hexagonal LiCaAs (space group P-6m2, hexagonal) by DFT-PBEsol => volume of the conventional unit cell 62.82 Å³, number of formula units Z 1
CaBe2N2 (space group I4/mmm) by DFT-r2SCAN => volume of the conventional unit cell (Z = 2) 89.10 Å³
orthorhombic Au2SnS3 (space group Imm2, orthorhombic) by DFT-PBEsol => volume of the conventional unit cell (12 atoms) 277.7 Å³
rhombohedral BaPH (space group R3m, rhombohedral) by HSE06+D3 => conventional cell volume (hexagonal axes) 210.2 Å³, number of formula units Z 3